We ran DFT (r2SCAN) on K3NaAm2O6 [C2/c] and found that its mean K Bader volume is 18.8 Å3, its mean Na Bader volume is 8.6 Å3, its mean Am Bader volume is 16.4 Å3 and its mean O Bader volume is 16.1 Å3. When C13H12Br2N4OPb [P-1] is calculated with r²SCAN+rVV10, the shear modulus is 7.6 GPa, the modulus of elasticity is 19.9 GPa, the lateral contraction ratio ν is 0.31, the theoretical density is 2.70 g/cm3, the K is 14.8 GPa and the universal anisotropy factor AU is 5.6. We ran MACE-MPA-0 (machine-learned potential) on GaTaO4 [Cmmm] and found that its E_f is -2.57 eV atom⁻¹. We ran hybrid DFT (HSE06) on substitutional La on the Sr site (La_Sr) in Sr7GeN6 [Pbcn] (crystallographic site 8d, x/a = 0.2, y/b = 0.39, z/c = 0.12) and found that its trap level Et − Ev (+/0) is 2.14 eV and its trap depth Ec − Et (+/0) is 0.01 eV.